When NpNi2Ge2 (I4/mmm) is calculated with HSE06 (remark: not the ground state), the conventional cell volume (Z = 2) is 159.2 Å³.

When BiSeBr (Pnma) is calculated with PET-OMAD-S (machine-learned potential), the conventional cell volume (12 atoms) is 359.5 Å³ and the volume per atom is 29.96 Å³.

When PbZrO₃ (P2₁/m) is calculated with PBEsol, the cell volume (10 atoms) is 137.0 Å³ and the volume per atom is 13.70 Å³.

We ran PET-OMAD-S (machine-learned potential) on Sr (Im-3m) and found that its cell volume is 102.1 Å³, its number of atoms in the cell is 2 and its volume per atom is 51.06 Å³.